Calculated properties

[PBEsol+DMFT] Pd3Te2 (R32): electronic heat capacity coefficient γ = 3.980 mJ/(mol K²)
[r2SCAN] Sc2AgIn5 (Pbam): energy above hull = 0.0 meV/atom, cohesive energy = 3.27 eV/atom, states at Fermi level = 0.36 per eV per atom, unenhanced Sommerfeld coefficient = 6.88 mJ/(mol K²), density = 7.40 g/cm³
[r²SCAN+rVV10] ordered Cs0.5Na0.5Sb (Pnma): energy above hull = 43 meV/atom, cohesive energy = 2.36 eV/atom, states at Fermi level = 0.17 per eV per atom, unenhanced Sommerfeld coefficient = 0.78 mJ/(mol K²), density = 4.39 g/cm³, formation energy with spin-orbit coupling = -0.489 eV/atom
[r2SCAN] Nb3Ge (P42/n): energy above hull = 7 meV/atom, cohesive energy = 6.17 eV/atom, states at Fermi level = 0.60 per eV per atom, unenhanced Sommerfeld coefficient = 5.68 mJ/(mol K²), density = 8.34 g/cm³; vs experimental value: Nb3Ge (A15, Pm-3n): Sommerfeld coefficient = 30 mJ/(mol K²); Nb3Ge (β-W type, Pm-3n): density = 8.47 g/cm³ (X-ray density)
[r2SCAN] Er3Ni7B2 (P63/mmc): energy above hull = 0.0 meV/atom, states at Fermi level = 0.46 per eV per atom, unenhanced Sommerfeld coefficient = 13.1 mJ/(mol K²), density = 10.13 g/cm³
[PBEsol+DMFT] Ba2RuNbO6 (P4/mmm), ordered, space group P4/mmm, 67% unlike pairs: electronic heat capacity coefficient γ = 12.59 mJ/(mol K²)
[r2SCAN] SrNiIrAs2 (I-4m2): energy above hull = 67 meV/atom, cohesive energy = 4.53 eV/atom, states at Fermi level = 0.56 per eV per atom, unenhanced Sommerfeld coefficient = 6.65 mJ/(mol K²), density = 8.36 g/cm³, formation energy with spin-orbit coupling = -0.659 eV/atom
[r2SCAN] La2Pt8Sn (Amm2): energy above hull = 27 meV/atom, cohesive energy = 6.01 eV/atom, states at Fermi level = 0.47 per eV per atom, unenhanced Sommerfeld coefficient = 12.1 mJ/(mol K²), density = 14.85 g/cm³, formation energy with spin-orbit coupling = -0.834 eV/atom
[r2SCAN] amorphous Ni–Ta–Al–Si alloy (55 at.% Ni, 20 at.% Ta, 10 at.% Al and 15 at.% Si) (remark: a learned potential made the glass): states at Fermi level = 0.57 per eV per atom, bare Sommerfeld coefficient = 1.6 ×10⁻⁴ k_B/K per atom
[PBEsol+DMFT] NbVS4 (C2/m): electronic heat capacity coefficient γ = 26.808 mJ/(mol K²)
[r2SCAN] Fe13Ga3 (Amm2): energy above hull = 15 meV/atom, cohesive energy = 4.41 eV/atom, states at Fermi level = 0.57 per eV per atom, unenhanced Sommerfeld coefficient = 21.3 mJ/(mol K²), density = 8.02 g/cm³
[r²SCAN+rVV10] LaMgSnBi (Pmmm): energy above hull = 142 meV/atom, cohesive energy = 3.63 eV/atom, states at Fermi level = 0.53 per eV per atom, unenhanced Sommerfeld coefficient = 5.04 mJ/(mol K²), density = 7.30 g/cm³, formation energy with spin-orbit coupling = -0.604 eV/atom
[r2SCAN] Ag4ZnGa2 (Immm): energy above hull = 53 meV/atom, cohesive energy = 2.64 eV/atom, states at Fermi level = 0.25 per eV per atom, unenhanced Sommerfeld coefficient = 4.13 mJ/(mol K²), density = 8.94 g/cm³
[r2SCAN] Ti2Pd3In2 (R-3m): energy above hull = 83 meV/atom, cohesive energy = 4.27 eV/atom, states at Fermi level = 0.48 per eV per atom, unenhanced Sommerfeld coefficient = 7.91 mJ/(mol K²), density = 8.49 g/cm³
[r2SCAN] HfRh5In4 (P4/mmm): energy above hull = 33 meV/atom, cohesive energy = 4.95 eV/atom, states at Fermi level = 0.50 per eV per atom, unenhanced Sommerfeld coefficient = 11.7 mJ/(mol K²), density = 11.51 g/cm³, formation energy with spin-orbit coupling = -0.637 eV/atom
[PET-OMat, by thermodynamic integration] GdZrCu4Si4 (P4/mmm): melting point by a universal potential = 1520 K, heat of fusion by a universal potential = 228 kJ/mol, change of volume on melting by a universal potential = 3.9 %
[PBEsol+DMFT] rutile VO2: electronic heat capacity coefficient γ = 17.448 mJ/(mol K²)
[PBEsol+DMFT] MnFeCoNi (R3m): electronic heat capacity coefficient γ = 35.016 mJ/(mol K²)
[r2SCAN] RhPt5In2 (Pbam): energy above hull = 16 meV/atom, cohesive energy = 5.22 eV/atom, states at Fermi level = 0.83 per eV per atom, unenhanced Sommerfeld coefficient = 15.68 mJ/(mol K²), density = 16.97 g/cm³, formation energy with spin-orbit coupling = -0.365 eV/atom
[PBEsol+DMFT] Mg2ZrMoN4 (P2/m): electronic heat capacity coefficient γ = 9.696 mJ/(mol K²)
[PBEsol+DMFT] Co2PtNi (Pmma), pressure: 2 GPa: electronic heat capacity coefficient γ = 64.68 mJ/(mol K²)
[PBEsol+DMFT] K2LaRuO6 (Fm-3m): electronic heat capacity coefficient γ = 18.64 mJ/(mol K²)
[PBEsol+DMFT] VW3S4Te4 (P3m1): electronic heat capacity coefficient γ = 20.50 mJ/(mol K²)
[r2SCAN] Y2Ti4Co3N3 (C2/c): energy above hull = 138 meV/atom, cohesive energy = 5.67 eV/atom, states at Fermi level = 0.65 per eV per atom, unenhanced Sommerfeld coefficient = 18.4 mJ/(mol K²), density = 6.14 g/cm³
[r²SCAN+rVV10] NiNTe (Immm): energy above hull = 117 meV/atom, cohesive energy = 4.11 eV/atom, states at Fermi level = 0.71 per eV per atom, unenhanced Sommerfeld coefficient = 5.01 mJ/(mol K²), density = 5.30 g/cm³, formation energy with spin-orbit coupling = -0.034 eV/atom
[r2SCAN] YHf2Sn (Cmcm): energy above hull = 0.0 meV/atom, cohesive energy = 5.55 eV/atom, states at Fermi level = 0.54 per eV per atom, unenhanced Sommerfeld coefficient = 5.12 mJ/(mol K²), density = 9.30 g/cm³, formation energy with spin-orbit coupling = -0.523 eV/atom
[r2SCAN] Ta4Nb2C3P3 (C2/c): energy above hull = 26 meV/atom, cohesive energy = 7.33 eV/atom, states at Fermi level = 0.30 per eV per atom, unenhanced Sommerfeld coefficient = 8.6 mJ/(mol K²), density = 10.62 g/cm³, formation energy with spin-orbit coupling = -0.853 eV/atom
[r²SCAN+rVV10] a-B0.183C0.817:H (40 at.% H, density 1.410 g/cm³) (remark: a learned potential made the glass): vibrational entropy at 300 K = 0.865 k_B per atom, zero-point energy = 209 meV/atom
[r2SCAN] Zr4GeAs (P4/mcc): energy above hull = 17 meV/atom, cohesive energy = 5.83 eV/atom, states at Fermi level = 0.33 per eV per atom, unenhanced Sommerfeld coefficient = 4.74 mJ/(mol K²), density = 7.13 g/cm³
[r2SCAN] Sc2Ni2Al (C2/c): energy above hull = 9 meV/atom, cohesive energy = 4.77 eV/atom, states at Fermi level = 0.67 per eV per atom, unenhanced Sommerfeld coefficient = 7.85 mJ/(mol K²), density = 4.85 g/cm³
[r²SCAN+U+rVV10] Tl3InCr2Cl9 (P-3m1): energy above hull = 54 meV/atom, states at Fermi level = 0.09 per eV per atom, unenhanced Sommerfeld coefficient = 3.1 mJ/(mol K²), density = 5.00 g/cm³, formation energy with spin-orbit coupling = -1.188 eV/atom
[r2SCAN] HfVAl (Cmcm): energy above hull = 71 meV/atom, cohesive energy = 5.16 eV/atom, states at Fermi level = 0.55 per eV per atom, unenhanced Sommerfeld coefficient = 3.90 mJ/(mol K²), density = 8.26 g/cm³, formation energy with spin-orbit coupling = -0.285 eV/atom